DFT results

When trigonal TaNbC in P3m1, #156 is calculated with DFT-PBEsol, the conventional cell volume (Z = 1) is 41.15 Å³.
When hexagonal Ta2Ti3C2N3 in P-6m2, #187 is calculated with hybrid DFT (HSE06), the conventional cell volume is 104.3 Å³ and the number of atoms in the cell is 10.
When monoclinic AgCu2Sn in P21/m, #11 is calculated with revPBE, the conventional cell volume is 134.6 Å³ and the number of formula units Z is 2.
When K4SeSO6 in P3m1 is calculated with SevenNet-0 (machine-learned potential), the conventional cell volume (12 atoms) is 234.8 Å³.
When orthorhombic LiLaTc2O6 in Pmc21, #26 is calculated with DFT-PBEsol, the conventional cell volume is 229.6 Å³ and the number of atoms in the cell is 20.
When tetragonal LuNaSSe in I41md, #109 is calculated with DFT-PBE, the conventional cell volume is 368.8 Å³ and the number of atoms in the cell is 16.
When SrGeTeO6 in P312 is calculated with hybrid DFT (HSE06), the conventional cell volume is 121.3 Å³ and the number of atoms in the cell is 9.
We ran DFT-PBEsol on Ca3Ni8In4 in P63mc and found that its conventional cell volume is 504.3 Å³ and its number of formula units Z is 2.
When tetragonal Sr2TaNbN2O4 in P4cc, #103 is calculated with hybrid DFT (HSE06), the conventional cell volume is 265.2 Å³, the number of formula units Z is 2 and the volume per atom is 13.26 Å³.
We ran HSEsol on orthorhombic manganese aluminum germanide in Pnma, #62 and found that its conventional cell volume is 148.5 Å³ and its number of atoms in the cell is 12.
We ran mBEEF on hexagonal Ti4GaSn in P-6m2, #187 and found that its conventional cell volume is 101.0 Å³ and its number of formula units Z is 1.
We ran DFT (r2SCAN) on cubic LiPdCuSb in F-43m, #216 and found that its conventional cell volume is 246.6 Å³ and its number of formula units Z is 4.
We ran DFT (r2SCAN) on Cd3Ga8 in Immm and found that its conventional cell volume (22 atoms) is 448.8 Å³.
When rhombohedral KSc4Zr4Nb2C9F2 in R-3m, #166 is calculated with r2SCAN+rVV10, the conventional cell volume (hexagonal axes, 66 atoms) is 849.4 Å³.
We ran PET-OMat-S (machine-learned potential) on monoclinic TaNbC2 in C2/m, #12 and found that its conventional cell volume is 272.0 Å³ and its number of formula units Z is 6.
We ran DFT-PBEsol on monoclinic HgZnTe2 in Cm, #8 and found that its conventional cell volume (16 atoms) is 495.7 Å³.